Computed values

## Co$_{3}$Pd$_{5}$ in P4/mmm, No. 123, +3% biaxial strain in the (001) plane
DFT-PBEsol results
total magnetic moment per atom: 0.94 μB per atom

## CsKMnBr4 in P21/m
r²SCAN+U+rVV10 results
total magnetic moment per atom: 0.00 μB per atom